Simulation summary

| formula | space group | method | permittivity at 633 nm (ε1) | permittivity at 633 nm (ε2) |
|---|---|---|---|---|
| Ir4TiZn3 | I4/mmm | r²SCAN | 7.8 | 22 |
| CoPt2Te6 | P-31m | r2SCAN+rVV10 | -0.45 | 24 |